First-principles data

With DFT (r2SCAN), we obtain for eta-W6Ni6C an energy above the hull (EAH) of 3 meV atom⁻¹, an atomisation energy per atom of 6.48 eV per atom, a DOS at EF of 0.83 per eV per atom, an unrenormalised electronic heat capacity coefficient of 25.5 mJ/(mol K²), a crystal density of 15.31 g cm⁻³ and a formation energy with SOC of -0.055 eV per atom.
Calculations on In5 Zn1 Zr2 (Pbam, no. 55) with DFT (r2SCAN) yield an energy above the hull (EAH) of 35 meV atom⁻¹, an atomisation energy per atom of 3.42 eV per atom, a DOS at EF of 0.34 per eV per atom, an unrenormalised electronic heat capacity coefficient of 6.32 mJ/(mol K²) and a crystal density of 8.06 g cm⁻³.
With DFT (r2SCAN), we obtain for Al1 Au7 (Fm-3m, no. 225) an energy above the hull (EAH) of 52 meV atom⁻¹, an atomisation energy per atom of 3.52 eV per atom, a DOS at EF of 0.28 per eV per atom, an unrenormalised electronic heat capacity coefficient of 5.28 mJ/(mol K²), a crystal density of 16.94 g cm⁻³ and a formation energy with SOC of -0.087 eV per atom.
Calculations on Co1 Cu1 Y2 (P21/m, no. 11) with DFT (r2SCAN) yield an energy above the hull (EAH) of 65 meV atom⁻¹, an atomisation energy per atom of 4.33 eV per atom, a DOS at EF of 0.71 per eV per atom, an unrenormalised electronic heat capacity coefficient of 6.72 mJ/(mol K²) and a crystal density of 5.88 g cm⁻³.